Simulation summary

| Formula | Symmetry | System | Functional | Directionally averaged tensile surface stress [N/m] |
|---|---|---|---|---|
| orthorhombic CdP₂ | - | (100) surface, Cd-terminated, with P beneath | r2SCAN | -0.1 |
| D023 HfAl3 | I4/mmm | (101) surface, ending in half a plane of Al over Al, Al and Hf | r2SCAN | 2.0 |
| H-phase Ti₂CS | - | (10-10) surface, terminated by S (out of Ti₂S), with 2 Ti (out of Ti₂S) and 2 C beneath | r2SCAN | 0.7 |
| F2 N1 P1 | Cmc2₁ | (100) surface, F-terminated, with PN beneath | r²SCAN+rVV10 | 0.0 |
| clinopyroxene CaFeGe₂O₆ | - | (010) surface, terminated by 2 O, with Ca beneath | r²SCAN+U | 1.3 |
| In1 Pd1 Sr1 | Pnma | (101) surface, SrPd-terminated, with Sr beneath | r2SCAN | 0.9 |
| Nb1 P1 Zr1 | Pnma | (100) surface, P-terminated, with Nb beneath | r2SCAN | 2.2 |
| Bi2 O6 W1 | C2/m | (20-1) surface, terminated by 2 O, with O beneath | r2SCAN | -0.3 |
| Ba2 Cu1 F6 | Cmce | (001) surface, terminated by half a plane of F, with F beneath | r2SCAN | 0.3 |
| Co1 S4 V2 | C2/m | (20-1) surface, S-terminated, with VS beneath | r2SCAN | 1.0 |
| Ir6 Mn1 W1 | P4/mmm | (201) surface, Ir6 Mn1 W1-terminated, with Ir6 Mn1 W1 beneath | r2SCAN | 3.3 |
| PbSb2Te4 | R-3m | (10-14) surface, ending in half a plane of Pb over Te | r²SCAN+rVV10 | -0.1 |
| antiperovskite Ni₃InN | - | (110) surface, terminated by half a plane of Ni, with NiInN beneath | r2SCAN | 2.0 |
| Cu2 O5 S2 Sc2 Sr3 | I4/mmm | (001) surface, terminated by half a plane of Cu, with S beneath | r2SCAN | -1.2 |
| Ca9 O2 Sn3 | P-3m1 | (01-12) surface, terminated by half a plane of Ca, with Ca₃Sn₃O₂ beneath | r2SCAN | 0.5 |
| Al3 Ni1 Rh4 | P4/mmm | (101) surface, terminated by half a plane of Al, with 2 Rh beneath | r2SCAN | 1.5 |
| Ba2 O5 Ta1 | Pnma | (001) surface, Ba-terminated, with O beneath | r2SCAN | 0.3 |
| N4 Ti1 Zr3 | R-3m | (01-18) surface, N4 Ti1 Zr3-terminated, with N4 Ti1 Zr3 beneath | r2SCAN | 4.1 |
| Al12 Fe1 Mn1 | Amm2 | (010) surface, terminated by 4 Al, with MnFeAl₄ beneath | r2SCAN | 0.6 |
| Ag2 Hg1 S2 Se2 Sn1 | Fmm2 | (010) surface, terminated by half a plane of Ag₂Se₂, with HgSnS₂ beneath | r²SCAN+rVV10 | 0.2 |
| ThCr2Si2-type BaCo₂As₂ | I4/mmm | (101) surface, terminated by half a plane of Ba, with Co beneath | r2SCAN | 0.0 |
| Pt3 Zr5 | P6₃/mcm | (0001) surface, terminated by half a plane of Zr, with Zr₃Pt₃ beneath | r2SCAN | 1.8 |
| Ca1 Li1 Si2 | Pnma | (001) surface, Si-terminated, with Ca beneath | r2SCAN | -0.5 |
| Pd1 Sb1 Sm1 | P6₃/mmc | (11-24) surface, Pd1 Sb1 Sm1-terminated, with Pd1 Sb1 Sm1 beneath | r2SCAN | 1.0 |
| Ag3 Ba1 Sr1 | Cmcm | (010) surface, Sr-terminated, with Ag beneath | r2SCAN | 0.5 |
| Ga4 Ge1 Sb2 Te1 | I-42m | (001) surface, terminated by half a plane of Sb, with 2 Ga beneath | r²SCAN+rVV10 | 1.2 |
| sylvanite (AgAuTe₄) | - | (21-2) surface, Te-terminated, with Te and Ag₂Au₂Te₄ beneath | r²SCAN+rVV10 | 0.3 |
| Br6 Cd1 Rb4 | R-3c | (11-20) surface, terminated by 2 Rb, with 2 Br beneath | r²SCAN+rVV10 | 0.1 |
| As4 Cu2 Sr3 Zn2 | P-3m1 | (10-10) surface, terminated by half a plane of Sr, with CuZnAs₂ beneath | r2SCAN | -0.2 |
| Au2 Bi2 Ca3 | Cmmm | (010) surface, terminated by half a plane of Ca, with Bi beneath | r²SCAN+rVV10 | -0.2 |
| AuSn | P21/m | (001) surface, ending in Au over Sn | r2SCAN | 1.0 |
| L12 FePt₃ | Pm-3m | (110) surface, terminated by half a plane of FePt, with 2 Pt beneath | r2SCAN | 2.9 |